Computed values

| Compound | Space group | Method | Mean electronic permittivity |
|---|---|---|---|
| tetragonal CuInSnSe₄ | I-4, No. 82 | r2SCAN+rVV10 and r2SCAN | 9.21 |